DFT results

Ta2Al4C5 (space group R-3m) by a learned potential, harmonic, on a structure that the potential relaxed and DFT didn't → upper-to-lower edge frequency ratio of the lowest phonon band gap (machine-learning potential, 1 if no gap) 1.04, ZPE (MLIP) 83.5 meV atom⁻¹, MLIP vibrational entropy S_vib at 298 K 168 J/(mol K)
hexagonal Sr₄Au₉Ga₁₃ (space group No. 187) by DFT (r2SCAN) → E_hull 6 meV atom⁻¹, cohesive energy per atom 3.41 eV atom⁻¹, total density of states (TDOS) at E_F 0.36 per eV per atom, bare Sommerfeld coefficient 21.8 mJ/(mol K²), volumetric mass density 9.53 g/cm^3, formation energy E_f calculated with spin–orbit coupling (SOC) -0.548 eV atom⁻¹
triclinic CoMoO₃(SeO₃)·H₂O (space group No. 2) by r2SCAN+U → phonon contribution to the entropy (T = 50 K) 16 J/(mol K), phonon contribution to the entropy (T = 100 K) 56 J/(mol K), phonon contribution to the entropy (T = 200 K) 140 J/(mol K), phonon contribution to the entropy (T = 298 K) 212 J/(mol K), phonon contribution to the entropy (T = 600 K) 372 J/(mol K), phonon contribution to the entropy (T = 1000 K) 506 J/(mol K)
orthorhombic La₂HfSe₅ (space group No. 62) by DFT (r2SCAN) → heat capacity at constant volume (50 K) 80.0 J/(mol K), heat capacity at constant volume (100 K) 149.6 J/(mol K), heat capacity at constant volume (200 K) 184.8 J/(mol K), heat capacity at constant volume (298 K) 192.8 J/(mol K), heat capacity at constant volume (600 K) 197.6 J/(mol K), heat capacity at constant volume (1000 K) 199.2 J/(mol K)
Zr5Co2Cu (space group I4/mcm) by DFT (r2SCAN) → E_hull 81 meV atom⁻¹, cohesive energy per atom 5.35 eV atom⁻¹, total density of states (TDOS) at E_F 0.69 per eV per atom, bare Sommerfeld coefficient 12.96 mJ/(mol K²), volumetric mass density 7.23 g/cm^3
Ni₃Sn₄ co-doped with Zn (1 of 9 Ni sites) and In (6 of 12 Sn sites) by DFT (r2SCAN) → volume change vs. the unreacted elements -10.2 %, Δ_fH -0.198 eV/atom, E_hull (compound itself excluded from the hull) 0.025 eV/atom
Mn(O2)2 (space group P2/m) by DFT (r2SCAN) → E_hull 483 meV atom⁻¹, cohesive energy per atom 3.65 eV atom⁻¹, total density of states (TDOS) at E_F 0.25 per eV per atom, bare Sommerfeld coefficient 2.95 mJ/(mol K²), volumetric mass density 3.81 g/cm^3
orthorhombic Al₃PAs₂ (space group No. 44) by PET-OMAD-S (machine-learned potential) → softest optical mode frequency at q = 0 (negative if unstable) 86.90 cm^-1, mean linear expansion coefficient α at 300 K 3.497 ×10⁻⁶ K⁻¹, mean Gruneisen parameter ⟨γ⟩ (300 K) 0.466, constant-pressure heat capacity (Cp) at 300 K 130.38 J/(mol K), standard entropy at 298.15 K 156.66 J/(mol K)
tetragonal Mn₂FeCoN₄ (space group No. 82) by PBEsol+DMFT → Sommerfeld coefficient γ 31.688 mJ/(mol K²)
hexagonal NbIrGa (space group No. 187) by DFT (r2SCAN) → E_hull 16 meV atom⁻¹, cohesive energy per atom 6.08 eV atom⁻¹, total density of states (TDOS) at E_F 0.37 per eV per atom, bare Sommerfeld coefficient 2.61 mJ/(mol K²), volumetric mass density 12.74 g/cm^3, formation energy E_f calculated with spin–orbit coupling (SOC) -0.617 eV atom⁻¹
tetragonal SrCu₂Au₄ (space group No. 139) by DFT (r2SCAN) → E_hull 75 meV atom⁻¹, cohesive energy per atom 3.64 eV atom⁻¹, total density of states (TDOS) at E_F 0.36 per eV per atom, bare Sommerfeld coefficient 5.95 mJ/(mol K²), volumetric mass density 12.89 g/cm^3, formation energy E_f calculated with spin–orbit coupling (SOC) -0.313 eV atom⁻¹
hexagonal SrO (space group No. 194), started as wurtzite by DFT (r2SCAN) → standard entropy at 298.15 K 53.36 J/(mol K); vs measured: SrO (Fm-3m): standard entropy 54.9 J/(mol K) (298 K)
Bi2Ir (space group Fm-3m) by DFT (PBEsol) → softest optical mode frequency at q = 0 (negative if unstable) 116.1 cm^-1, mean linear expansion coefficient α at 300 K 10.88 ×10⁻⁶ K⁻¹, mean Gruneisen parameter ⟨γ⟩ (300 K) 2.184, constant-pressure heat capacity (Cp) at 300 K 76.20 J/(mol K), standard entropy at 298.15 K 140.10 J/(mol K)
CdSnAs2 (space group P-4m2) by DFT (PBEsol) → softest optical mode frequency at q = 0 (negative if unstable) 42.86 cm^-1, mean linear expansion coefficient α at 300 K 4.876 ×10⁻⁶ K⁻¹, mean Gruneisen parameter ⟨γ⟩ (300 K) 0.567, constant-pressure heat capacity (Cp) at 300 K 95.60 J/(mol K), standard entropy at 298.15 K 161.00 J/(mol K); vs measured: CdSnAs2 (I-42d): linear thermal expansion coefficient 4.7 10⁻⁶/K (300 K), heat capacity 97.6 J/(mol K), standard entropy 173.3 J/(mol K)
trigonal Mg₃Ag₄In₂ (space group No. 164) by DFT (r2SCAN) → E_hull 20 meV atom⁻¹, cohesive energy per atom 2.53 eV atom⁻¹, total density of states (TDOS) at E_F 0.20 per eV per atom, bare Sommerfeld coefficient 4.32 mJ/(mol K²), volumetric mass density 7.15 g/cm^3
Ba2Ir5B4 (space group Fmmm) by DFT (r2SCAN) → E_hull 11 meV atom⁻¹, cohesive energy per atom 6.40 eV atom⁻¹, total density of states (TDOS) at E_F 0.36 per eV per atom, bare Sommerfeld coefficient 9.5 mJ/(mol K²), volumetric mass density 12.71 g/cm^3, formation energy E_f calculated with spin–orbit coupling (SOC) -0.520 eV atom⁻¹
orthorhombic Sr₂AgF₆ (space group No. 64) by DFT (r2SCAN) → phonon contribution to the entropy (T = 50 K) 23.4 J/(mol K), phonon contribution to the entropy (T = 100 K) 77.4 J/(mol K), phonon contribution to the entropy (T = 200 K) 180.9 J/(mol K), phonon contribution to the entropy (T = 298 K) 257.4 J/(mol K), phonon contribution to the entropy (T = 600 K) 405.9 J/(mol K), phonon contribution to the entropy (T = 1000 K) 518.4 J/(mol K)
LaInGe2 (space group P42mc) by DFT (r2SCAN) → E_hull 74 meV atom⁻¹, cohesive energy per atom 4.03 eV atom⁻¹, total density of states (TDOS) at E_F 0.23 per eV per atom, bare Sommerfeld coefficient 2.20 mJ/(mol K²), volumetric mass density 6.77 g/cm^3
Cr5Se6 (space group P-31c) by DFT (r2SCAN) → E_hull 3 meV atom⁻¹, cohesive energy per atom 3.75 eV atom⁻¹, total density of states (TDOS) at E_F 0.37 per eV per atom, bare Sommerfeld coefficient 9.6 mJ/(mol K²), volumetric mass density 5.59 g/cm^3
tetragonal Ti₅In₂Bi (space group No. 139) by DFT (r2SCAN) → E_hull 36 meV atom⁻¹, cohesive energy per atom 4.02 eV atom⁻¹, total density of states (TDOS) at E_F 0.64 per eV per atom, bare Sommerfeld coefficient 12.08 mJ/(mol K²), volumetric mass density 7.42 g/cm^3, formation energy E_f calculated with spin–orbit coupling (SOC) -0.193 eV atom⁻¹
hexagonal BaPt₃Ag₂ (space group No. 191) by DFT (r2SCAN) → E_hull 10 meV atom⁻¹, cohesive energy per atom 4.60 eV atom⁻¹, total density of states (TDOS) at E_F 0.30 per eV per atom, bare Sommerfeld coefficient 4.20 mJ/(mol K²), volumetric mass density 12.85 g/cm^3, formation energy E_f calculated with spin–orbit coupling (SOC) -0.436 eV atom⁻¹
hexagonal MgNi₆As₄ (space group No. 187) by PBEsol+DMFT → Sommerfeld coefficient γ 15.88 mJ/(mol K²)
orthorhombic Pt₅Al₃ (space group No. 65) by DFT (PBEsol) → softest optical mode frequency at q = 0 (negative if unstable) 45.17 cm^-1, mean linear expansion coefficient α at 300 K 10.20 ×10⁻⁶ K⁻¹, mean Gruneisen parameter ⟨γ⟩ (300 K) 2.567, constant-pressure heat capacity (Cp) at 300 K 192.24 J/(mol K), standard entropy at 298.15 K 279.92 J/(mol K)
orthorhombic VWMo₄ (space group No. 65) by DFT (r2SCAN) → E_hull 0.0 meV atom⁻¹, cohesive energy per atom 5.94 eV atom⁻¹, total density of states (TDOS) at E_F 0.46 per eV per atom, bare Sommerfeld coefficient 6.54 mJ/(mol K²), volumetric mass density 11.21 g/cm^3, formation energy E_f calculated with spin–orbit coupling (SOC) -0.077 eV atom⁻¹